Simulation summary

ZrNb5C4 (P3m1, #156) / DFT (PBEsol) / unit cell volume 134.0 Å³ / number of formula units Z 1 / volume per atom 13.40 Å³
TaFe2 (Fd-3m, #227) / rMS-RPBEl / volume of the conventional unit cell (24 atoms) 309.8 Å³
fluorite CdF2 (Fm-3m) / LAK / cell volume (Z = 4) 160.7 Å³ / volume per atom 13.39 Å³
Pt4GeSi (P-6m2) / r2SCAN+rVV10 / unit cell volume 90.62 Å³ / number of atoms in the cell 6 / volume per atom 15.10 Å³
Ag2BiPO6 (C2/m, #12) / DFT (PBEsol) / unit cell volume 553.6 Å³ / number of atoms in the cell 40
BaPbSn2O6 (Amm2, #38) / MACE-MPA-0+D3(BJ) (machine-learned potential) / unit cell volume (Z = 2) 284.0 Å³
hcp germanium / GFN1-xTB (tight binding) / unit cell volume 36.73 Å³ / number of atoms in the cell 2
Cs2Li2SiO4 (P-1, #2) / r2SCAN meta-GGA / volume of the conventional unit cell 287.3 Å³ / number of formula units Z 2
Nd2Ta2O7Cl2 (C2/m, #12) / HSE06 hybrid DFT / cell volume V (26 atoms) 382.5 Å³
Pt5SnP (P4/mmm, #123) / SCAN / unit-cell volume (7 atoms) 108.0 Å³ / volume per atom 15.43 Å³
MoSi2C3 (Imm2, #44) / SCAN+rVV10 / cell volume 133.6 Å³ / number of formula units Z 2
Ag5Al (P4/mmm, #123) / PET-OMAD-S (machine-learned potential) / cell volume (6 atoms) 98.30 Å³